First-principles data

| Compound | Space group | System | Method | Remark | Result |
|---|---|---|---|---|---|
| MgZrRu4 | F-43m | - | MS0 | - | enthalpy of formation -0.2 eV/atom |
| Mg₂Pd₇Sb₂ | Imm2 | - | r²SCAN | - | R at λ = 450 nm 49 %; R at λ = 550 nm 58 %; R at λ = 633 nm 60 %; R at λ = 650 nm 61 % |
| Ti₃Ag₂In₃ | Immm | - | r²SCAN | - | mean net atomic charge of Ti from Bader analysis 0.94 e; mean net atomic charge of Ag from Bader analysis -0.60 e; mean net atomic charge of In from Bader analysis -0.54 e |
| C₅H₇Br₂ClN₂O | P2₁/c | - | r2SCAN+rVV10 | - | absolute value of the nuclear quadrupole coupling constant of chlorine 3.06 MHz; max. NQR freq. (Cl) 1.67 MHz |
| SrCo₂Ge₂ | I4/mmm | - | r²SCAN | - | volume dependence of the magnetic moment, ∂ln m/∂ln V 1.12; bulk modulus 69.0 GPa |
| Na4Ag2ICl5 | C2/m | - | PBEsol | - | B0 32 GPa |
| orthorhombic Sb2Se3 | Pnma | holes | PBEsol on HSE06 bands + spin-orbit coupling | - | conductivity effective mass along a at room temperature 5.4 m₀; conductivity effective mass m*b (300 K) 0.87 m₀; c-axis conductivity mass at room temperature 0.53 m₀ |
| CoAlO₃ | R3̄ | at 300 kelvin | r2SCAN+U | - | 50% quantile of the κL-weighted phonon frequency distribution for a 100 nm grain size 191 cm^-1; 90% quantile of the κL-weighted phonon frequency distribution for a 100 nm grain size 372 cm^-1 |
| ordered GaP₀.₇₅As₀.₂₅ | R3̄m | - | SCAN+rVV10 | - | enthalpy of formation 0.0 eV/atom |
| YSc₂MgAu₄ | R3̄m | - | r²SCAN | - | spectral extent of optical hyperbolicity 0.00 eV; absorptive part ε2 of the interband dielectric function averaged from 800 to 2500 nm 50 |
| AlBN₂ | R3m | fixed GaBN₂ cell | PBEsol | doubtful | directionally averaged hole effective mass (harmonic mean) 0.664 m₀ |
| A15 Mo₃Al | Pm3̄n | point defect V_{Mo}×, under molybdenum-rich conditions | r²SCAN | - | formation energy of the unrelaxed defect 3.76 eV; net magnetic moment change Δμ 0.0 Bohr magnetons |
| MgSc₃CrZr₃N₈ | Pmmm | - | r²SCAN | - | atomic volume 11 Å³ per atom |
| BaEu₂ZnO₅ | Pnma | - | r²SCAN | - | magnetization 1.07 T |
| TiSb(PO4)3 | R3c | - | r²SCAN | - | bulk modulus 76.2 GPa |
| YCuAl₂ | Cmcm | - | r²SCAN | - | interband ε2 at 0.5 eV 64; interband ε2 at 0.75 eV 35; interband ε2 at 1 eV 20; interband ε2 at 1.25 eV 14; interband ε2 at 1.5 eV 12; interband ε2 at 2 eV 10 |
| Nb₆FeGa₂ | P6̄2m | - | r²SCAN | - | Nb-4d N(EF) per eV per Nb atom 0.66; Fe-3d N(EF) per eV per Fe atom 0.69; Ga-4s N(EF) per eV per Ga atom 0.011; Ga-4p N(EF) per eV per Ga atom 0.16 |
| Ba₅Pd₂ | C2/c | - | r²SCAN | - | Ba-5d N(EF) per eV per Ba atom 0.72; Pd-4d N(EF) per eV per Pd atom 0.062 |
| Ca2Al2In | Immm | - | r²SCAN | - | λep 0.613; conduction-electron mean free path at room temperature 5.647 nm |
| ScSe4 | P4/mcc | - | OFR2 | - | enthalpy of formation -0.8 eV/atom |
| Ru(0001)/orthorhombic perovskite-type CaTiO₃(001) interface | - | - | r2SCAN+rVV10 with HSE06 band edges | - | barrier height ΦBn 0.31 eV |
| Ag2SiSe3 | C2/c | - | LDA | doubtful: it includes the strain energy of another functional's geometry | enthalpy of formation -0.1 eV/atom |
| Sr₂CP₂BrI | Cm | - | r²SCAN | - | static k value 9 |
| ordered In₀.₅Ga₀.₅P₀.₇₅As₀.₂₅ | Cmm2 | - | LDA | - | atomic volume 23 Å³ per atom |